r2SCAN gives orthorhombic Na₄Mg₂Zn₂SbAs₃ (space group Fmm2, orthorhombic) a hole mass (harmonic mean over directions) of 0.186 m_e and a highest zone-centre vibration of the computed cell of 281.1 cm⁻¹.
TM predicts that cubic KBaHgBi (space group F4̄3m, cubic) has a hole mass (harmonic mean over directions) of 0.392 m_e.